Computed values

MoCs2F6 (P-3m1) was studied in LDA, where its unit cell volume equals 152.8 Å³ and its number of formula units Z equals 1. Within PBEsol, PaNaO3 (R-3) is found to have a unit cell volume (hexagonal axes) of 470.4 Å³ and a number of atoms in the cell of 30.